Calculated properties

At the r²SCAN level, Cs2Li3GaO4 (space group Ibam) (calculated at 300 K) shows a lattice thermal conductivity κL of an individual 100 nm crystallite along the a axis of 4.2 W/(m·K), an intragrain lattice thermal conductivity along b for a grain size of 100 nm of 3.6 W/(m·K) and a phonon thermal conductivity in the c direction inside one 100 nm grain of 0.76 W/(m·K).
At the r²SCAN level, CuCoPtS4 (space group Imma) (calculated at 300 K) shows a lattice thermal conductivity κL of an individual 100 nm crystallite along the a axis of 8.3 W/(m·K), an intragrain lattice thermal conductivity along b for a grain size of 100 nm of 9.3 W/(m·K) and a phonon thermal conductivity in the c direction inside one 100 nm grain of 6.8 W/(m·K).
According to r2SCAN+U+rVV10, O1-CoO2 (space group P-3m1) (at 300 K) has a lattice thermal conductivity κL of an individual 100 nm crystallite along the a axis of 100 W/(m·K), an intragrain lattice thermal conductivity along b for a grain size of 100 nm of 100 W/(m·K) and a phonon thermal conductivity in the c direction inside one 100 nm grain of 2.5 W/(m·K).
At the r2SCAN+rVV10 level, ZrP2Se6 (space group R3) (calculated at 600 K) shows a lattice thermal conductivity κL of an individual 100 nm crystallite along the a axis of 1.1 W/(m·K), an intragrain lattice thermal conductivity along b for a grain size of 100 nm of 1.1 W/(m·K) and a phonon thermal conductivity in the c direction inside one 100 nm grain of 0.33 W/(m·K).
At the r²SCAN level, copper molybdate (CuMoO4) (space group P-1) (calculated at 600 K) shows a lattice thermal conductivity κL of an individual 100 nm crystallite along the a axis of 1.7 W/(m·K), an intragrain lattice thermal conductivity along b for a grain size of 100 nm of 2.8 W/(m·K) and a phonon thermal conductivity in the c direction inside one 100 nm grain of 2.2 W/(m·K).
At the r²SCAN level, barium antimonate (BaSb2O6) (space group P-31m) (calculated at 300 K) shows a lattice thermal conductivity κL of an individual 100 nm crystallite along the a axis of 7.8 W/(m·K), an intragrain lattice thermal conductivity along b for a grain size of 100 nm of 7.8 W/(m·K) and a phonon thermal conductivity in the c direction inside one 100 nm grain of 2.6 W/(m·K).
According to r²SCAN, α-samarium(III) sulfide (calculated at 300 K) has a lattice thermal conductivity κL of an individual 100 nm crystallite along the a axis of 1.7 W/(m·K), an intragrain lattice thermal conductivity along b for a grain size of 100 nm of 2.9 W/(m·K) and a phonon thermal conductivity in the c direction inside one 100 nm grain of 1.3 W/(m·K).
According to r²SCAN, BiNbO4 (space group P-1) (at 300 K) has a lattice thermal conductivity κL of an individual 100 nm crystallite along the a axis of 1.7 W/(m·K), an intragrain lattice thermal conductivity along b for a grain size of 100 nm of 1.7 W/(m·K) and a phonon thermal conductivity in the c direction inside one 100 nm grain of 1.5 W/(m·K).
According to r²SCAN, CuAlTeSe (space group I212121) (calculated at 600 K) has a lattice thermal conductivity κL of an individual 100 nm crystallite along the a axis of 1.4 W/(m·K), an intragrain lattice thermal conductivity along b for a grain size of 100 nm of 1.4 W/(m·K) and a phonon thermal conductivity in the c direction inside one 100 nm grain of 1.3 W/(m·K).
According to r2SCAN+U, PdVF6 (space group P-1) (calculated at 600 K) has a lattice thermal conductivity κL of an individual 100 nm crystallite along the a axis of 2.1 W/(m·K), an intragrain lattice thermal conductivity along b for a grain size of 100 nm of 2.1 W/(m·K) and a phonon thermal conductivity in the c direction inside one 100 nm grain of 2.5 W/(m·K).
At the r2SCAN+rVV10 level, BaCaS2 (space group R-3m) (calculated at 600 K) shows a lattice thermal conductivity κL of an individual 100 nm crystallite along the a axis of 2.0 W/(m·K), an intragrain lattice thermal conductivity along b for a grain size of 100 nm of 2.0 W/(m·K) and a phonon thermal conductivity in the c direction inside one 100 nm grain of 1.5 W/(m·K).
At the r²SCAN level, BaSrSn (space group Pnma) (at 300 K) shows a lattice thermal conductivity κL of an individual 100 nm crystallite along the a axis of 0.74 W/(m·K), an intragrain lattice thermal conductivity along b for a grain size of 100 nm of 0.88 W/(m·K) and a phonon thermal conductivity in the c direction inside one 100 nm grain of 0.88 W/(m·K).